{"formula": "CoNi9Rh2", "sg": "No. 123", "xc": "r²SCAN", "unit cell volume [Å³]": 134.9, "number of atoms in the cell": 12}
{"formula": "Cu2CdZnO4", "sg": "No. 8", "xc": "PBE", "unit cell volume [Å³]": 208.0, "number of formula units Z": 2, "volume per atom [Å³]": 13.00}
{"formula": "HfSnO4", "sg": "No. 65", "xc": "PBEsol", "unit cell volume [Å³]": 148.4, "number of formula units Z": 2}
{"formula": "MoW3C4", "sg": "Cm", "xc": "PET-OMat-S (machine-learned potential)", "unit cell volume [Å³]": 184.5, "number of formula units Z": 2}
{"formula": "Lu4HfZrN6", "sg": "No. 12", "xc": "HSE12", "unit cell volume [Å³]": 304.9, "number of atoms in the cell": 24}
{"formula": "TlPbBr3", "sg": "No. 63", "xc": "r²SCAN", "unit cell volume [Å³]": 703.6, "number of formula units Z": 4}
{"formula": "MnCoF4", "sg": "No. 65", "xc": "CHGNet 0.3.0 (machine-learned potential)", "unit cell volume [Å³]": 155.3, "number of atoms in the cell": 12}
{"formula": "PtCrO2", "sg": "No. 12", "xc": "PET-OMat-S (machine-learned potential)", "remark": "doubtful", "unit cell volume [Å³]": 93.97, "number of atoms in the cell": 8}
{"formula": "Mn5Co6Si", "sg": "No. 71", "xc": "r²SCAN", "unit cell volume [Å³]": 270.5, "number of formula units Z": 2, "volume per atom [Å³]": 11.27}
{"formula": "ScGaAl2O6", "sg": "No. 146", "xc": "MACE-MPA-0 (machine-learned potential)", "unit cell volume (hexagonal axes, 30 atoms) [Å³]": 291.4}
{"formula": "HgCd4Te5", "sg": "R3m", "xc": "Stillinger-Weber (force field)", "unit cell volume (hexagonal axes) [Å³]": 1018, "number of formula units Z": 3}
{"formula": "InGa2AlSb4", "sg": "No. 111", "xc": "CAM-B3LYP", "unit cell volume [Å³]": 242.7, "number of formula units Z": 1}
{"formula": "Zr3W2Si3C", "sg": "No. 193", "xc": "r²SCAN", "unit cell volume [Å³]": 274.7, "number of atoms in the cell": 18}
{"formula": "KRbAl2Te4", "sg": "P2/m", "xc": "PBEsol", "unit cell volume (8 atoms) [Å³]": 286.0}
{"formula": "BaPt2Ge2", "sg": "P4/nmm", "xc": "r²SCAN", "unit cell volume (10 atoms) [Å³]": 209.3, "volume per atom [Å³]": 20.93}
{"formula": "Bi2SSeTe", "sg": "No. 6", "xc": "rev-vdW-DF2", "unit cell volume [Å³]": 300.3, "number of formula units Z": 2, "volume per atom [Å³]": 30.03}
{"formula": "Cs2SnGeBrCl5", "sg": "No. 47", "xc": "PET-OMat-S (machine-learned potential)", "unit cell volume [Å³]": 339.9, "number of formula units Z": 1}
{"formula": "Si10GeCSn8", "sg": "No. 1", "xc": "PBE", "unit cell volume [Å³]": 493.7, "number of formula units Z": 1, "volume per atom [Å³]": 24.69}
{"formula": "SnGeSc2S5", "sg": "R3m", "xc": "r²SCAN+rVV10", "unit cell volume (hexagonal axes) [Å³]": 627.5, "number of atoms in the cell": 27}
{"formula": "InAgTi2O6", "sg": "I-42m", "xc": "MACE-MPA-0+D3(BJ) (machine-learned potential)", "unit cell volume [Å³]": 223.9, "number of formula units Z": 2}
{"formula": "ZrSnO4", "sg": "No. 13", "xc": "HSE06", "unit cell volume [Å³]": 145.7, "number of formula units Z": 2}
{"formula": "ScGaN2", "sg": "No. 166", "xc": "PBEsol", "unit cell volume (hexagonal axes) [Å³]": 123.6, "number of formula units Z": 3}
{"formula": "Zr2NbMoCl2", "sg": "No. 99", "xc": "vdW-DF3-opt2", "unit cell volume [Å³]": 117.2, "number of formula units Z": 1}
{"formula": "La3GeC", "sg": "Pm-3m", "xc": "r²SCAN+rVV10", "unit cell volume (5 atoms) [Å³]": 134.3}